crystal	space group	system	theory	result
ZrP	R3m	Sb substituting for P (site 2 of 2), 1 in 14	HSE06 hybrid DFT	substitutional energy 2.8 eV
orthorhombic Li2TaO3	Fddd	-	r2SCAN meta-GGA	computed band-gap energy 0.8 eV
monoclinic Sc2Ru3Al2	C2/m	-	r2SCAN meta-GGA	unscreened Drude plasma frequency ħω_p 2.14 eV; minimum unscreened ħω_p over polarizations 1.76 eV; lowest plasmon energy 16.17 eV; solar absorptance at zero transmittance 44 %; VLT (10 nm film) 19 %; hyperbolic spectral bandwidth Δ(ħω) 0.00 eV
Pt7Cu/gallium phosphide (100) interface	-	-	r2SCAN meta-GGA	γ_int -0.16 J/m^2
NaMnBr3	R-3	-	r2SCAN+U+rVV10	principal component of the electric field gradient at the sodium site 0.00 ×10²¹ V/m²; principal component of the electric field gradient at the manganese site 0.128 ×10²¹ V/m²; EFG asymmetry parameter η at the Mn site 0.00; Mn NQCC (absolute value) 1.02 MHz; highest pure quadrupole resonance frequency of manganese 0.307 MHz; principal component of the electric field gradient at the bromine site -13.2 ×10²¹ V/m²
monoclinic Sr3CrTi2O9	C2/m	-	r2SCAN+U	stiffness coefficient c44 121 GPa; stiffness coefficient c55 119 GPa; stiffness coefficient c66 122 GPa; stiffness coefficient c15 3.5 GPa; stiffness coefficient c25 -0.5 GPa; stiffness coefficient c35 3.0 GPa
cubic BaSrNiWO6	F-43m	-	r2SCAN+U	net magnetization 0.0 Bohr magnetons per atom
monoclinic LaAl4Am3O12	C2	-	r2SCAN shifted to the HSE06 gap	refractive index at 45° from [001] at a wavelength of 589 nm 2.13; index of refraction along b at a wavelength of 589 nm 2.15; refractive index at 589 nm in a direction 26° from the a axis 2.31
orthorhombic Li3P7	P212121	O substituting for P, site 4a at 0.03 0.93 0.23, in the growth that favours it most	r2SCAN with HSE06 band edges	defect formation energy E^f for a mid-gap Fermi level 2.17 eV
orthorhombic SrLa2H8	Immm	-	r2SCAN meta-GGA	atomic volume 12 Å^3/atom
rhombohedral Sr16MgCo7Nb8O48	R-3	-	r2SCAN+U	formation energy -2.8 eV per atom
rhombohedral SrSb2HfO6	R3	-	HSE06 hybrid DFT	atomic volume 18 Å^3/atom